L12 TiRh₃; r2SCAN; volume of the conventional unit cell: 55.76 Å³; number of formula units Z: 1
TmMn₄Cu₃O₁₂ [Im3̄, cubic]; PBE+U; volume of the conventional unit cell: 405.2 Å³; number of atoms in the cell: 40
CoAl₁₂ [I4/mmm, tetragonal]; r2SCAN; volume of the conventional unit cell (26 atoms): 396.0 Å³; volume per atom: 15.23 Å³
Sc2BiSbSe6 [Cm]; r²SCAN+D3(BJ)-ATM; volume of the conventional unit cell: 521.2 Å³; number of formula units Z: 2; volume per atom: 26.06 Å³
Ag₂F₃ [P4mm, tetragonal]; r2SCAN; volume of the conventional unit cell: 81.15 Å³; number of formula units Z: 1; volume per atom: 16.23 Å³
CaZn [Pm-3m]; r2SCAN; volume of the conventional unit cell: 48.89 Å³; number of atoms in the cell: 2
LiZr₂N₃ [C2/c, monoclinic]; r2SCAN; volume of the conventional unit cell (Z = 4): 280.8 Å³
AlGa₃O₆ [R3, rhombohedral]; r2SCAN; volume of the conventional unit cell (hexagonal axes): 280.3 Å³; number of formula units Z: 3
BeSiP2 [Amm2]; HSE06; volume of the conventional unit cell: 529.6 Å³; number of atoms in the cell: 32
SbNTe [P2₁/c, monoclinic]; HSE06+D3(BJ); volume of the conventional unit cell (Z = 4): 389.9 Å³
CsCl-type ruthenium monosilicide [Pm3̄m, cubic]; PBE; volume of the conventional unit cell (Z = 1): 25.58 Å³; volume per atom: 12.79 Å³
GaAlSb₂ [R3m, rhombohedral]; PET-MAD-S 1.6 (machine-learned potential); volume of the conventional unit cell (hexagonal axes): 350.9 Å³; number of formula units Z: 3; volume per atom: 29.24 Å³
magnesium germanium phosphide [I4̄2d, tetragonal]; LDA; volume of the conventional unit cell (16 atoms): 343.3 Å³
ZrNH [P4/nmm, tetragonal]; PBEsol; volume of the conventional unit cell (6 atoms): 68.27 Å³
GaB₁₂C₂ [R3̄m, rhombohedral]; PBEsol; volume of the conventional unit cell (hexagonal axes, Z = 3): 350.7 Å³
TaNb₂Mo₈ [C2/m, monoclinic]; PET-OMat-S (machine-learned potential); volume of the conventional unit cell (Z = 2): 360.7 Å³